Simulation summary

We ran r2SCAN on a Mg/GaP(001) Schottky junction and found that its interface energy is 0.00 J/m².

We ran r2SCAN on a V$_2$C/InP(001) Schottky junction and found that its interface energy is 0.84 J/m².